Calculated properties

Lu15ScO24 (space group C2) / r2SCAN meta-GGA (remark: signs depend on the cell's orientation) / d22 (SHG) -0.29 pm/V / d23 (SHG) 0.21 pm/V / d16 (SHG) -0.09 pm/V / d14 (SHG) 0.05 pm/V
BaZnF4 (space group Cmc2_1) / r2SCAN meta-GGA (remark: signs depend on the cell's orientation) / d32 (SHG) -0.07 pm/V / d31 (SHG) -0.03 pm/V / d33 (SHG) -0.01 pm/V
ScIn(PO4)2 (space group I-4m2) / r2SCAN meta-GGA (remark: signs depend on the cell's orientation) / d31 (SHG) 1.41 pm/V
Ga2Te2Se (space group Cc) / r2SCAN meta-GGA (remark: signs depend on the cell's orientation) / d33 (SHG) -109 pm/V / d31 (SHG) 23.9 pm/V / d32 (SHG) 17.8 pm/V / d11 (SHG) -16.5 pm/V / d12 (SHG) -7.75 pm/V / d13 (SHG) -1.51 pm/V